Computed values

La8Cu2In [C2/m] / r2SCAN / La 5d projected DOS at the Fermi level (states/eV per La atom): 0.80 / La 4f projected DOS at the Fermi level (states/eV per La atom): 0.090 / Cu 3d projected DOS at the Fermi level (states/eV per Cu atom): 0.077 / In 5s projected DOS at the Fermi level (states/eV per In atom): 0.025 / In 5p projected DOS at the Fermi level (states/eV per In atom): 0.38
CsCrTeO₆ [P312, #149] / r2SCAN / density of states effective mass for electrons: 20 m_e / effective DOS Nc (T = 300 K): 2.2e+21 cm⁻³ / energy distance to the next-lowest conduction band with the same spin orientation: 0.06 eV / hole effective mass mh*: 10 m_e / m*_DOS,h: 10 m_e / VB effective density of states at 300 K: 8.1e+20 cm⁻³
BaAgScSe₃ [P2₁/m, #11], scandium-site vacancy / r²SCAN+rVV10 with HSE06 band edges / unpaired-spin count for q = -2: 1 / unpaired-spin count for q = -3: 0.00
YAuGe [P-62m, #189] / r2SCAN / Y 4d projected DOS at the Fermi level (states/eV per Y atom): 0.23 / Au 5d projected DOS at the Fermi level (states/eV per Au atom): 0.024 / Ge 4s projected DOS at the Fermi level (states/eV per Ge atom): 0.003 / Ge 4p projected DOS at the Fermi level (states/eV per Ge atom): 0.075
ordered Ag₂Te₀.₅Se₀.₅ [Amm2, #38] / r2SCAN / atomic volume: 22.8 Å3/atom
LaRhGeO [P4/nmm], (100) surface, 10.3 Å film / MACE-MPA-0 (machine-learned potential) / E_surf: 1.22 J m⁻²
NaHoGe2Te4 [R-3m] / r²SCAN+rVV10 / compression modulus: 38 GPa
VP5O15 [P21/m] / HSE06 / calculated monolayer bandgap Eg: 2.51 eV